- Ta₃B₄ in contact with Ge (110): r2SCAN with HSE06 band edges (remark: this method failed its lab check) Schottky barrier Φn 0.47 eV, Schottky barrier Φp 0.18 eV
- Cu₃Au (111) contact on PbO (100): r2SCAN+rVV10 with HSE06 band edges (remark: this method failed a lab check: a barrier's change between two metals on one substrate) Schottky barrier Φn 0.93 eV, Schottky barrier Φp 1.97 eV
- interface between In (101) and ZrO₂ (−111) (baddeleyite type): r2SCAN+rVV10 with HSE06 band edges Schottky barrier Φn 1.08 eV
- WC on diamond(111): r2SCAN with HSE06 band edges (remark: this method failed its lab check) Schottky barrier Φn 4.26 eV, Schottky barrier Φp 1.04 eV
- Pbcn Mo2C(101) on R-3m KErS2(0001): r2SCAN+rVV10 with HSE06 band edges (remark: this method failed a lab check: a barrier's change between two metals on one substrate; 4f levels left out) Schottky barrier Φn 1.27 eV, Schottky barrier Φp 1.93 eV
- interface between Pd (001) and rhombohedral perovskite-type LaAlO₃ (10−10): r2SCAN+rVV10 with HSE06 band edges Schottky barrier Φn 2.55 eV
- Ac (110) contact on YScO₃ (001): r2SCAN+rVV10 with HSE06 band edges (remark: this method failed a lab check: a barrier's change between two metals on one substrate) Schottky barrier Φn 2.23 eV, Schottky barrier Φp 4.07 eV
- Mo₂N in contact with AlP (110): r2SCAN with HSE06 band edges (remark: this method failed its lab check) Schottky barrier Φn 0.81 eV, Schottky barrier Φp 1.45 eV
- WC (11-20) contact on Lu₂WO₆ (100): r2SCAN+rVV10 with HSE06 band edges (remark: this method failed a lab check: a barrier's change between two metals on one substrate) Schottky barrier Φn 0.87 eV, Schottky barrier Φp 3.87 eV
- Zr₃O (0001) contact on rhombohedral Al₂O₃ (0001): r2SCAN+rVV10 with HSE06 band edges (remark: this method failed a lab check: a barrier's change between two metals on one substrate) Schottky barrier Φn 3.87 eV, Schottky barrier Φp 4.33 eV
- Cu(111) on Sc2O3(110) (bixbyite structure): r2SCAN+rVV10 with HSE06 band edges Schottky barrier Φn 2.47 eV
- RhSi in contact with Si (110), with interfacial P: r2SCAN with HSE06 band edges (remark: this method failed its lab check) Schottky barrier Φn 0.45 eV, Schottky barrier Φp 0.67 eV